Computed values

compound; symmetry; functional; remark; theoretical band gap [eV]
CrSiO4(TeO3); R3; r2SCAN+rVV10; -; 2.19
InRu2Ta; Fm-3m; HSE; doubtful; 0.41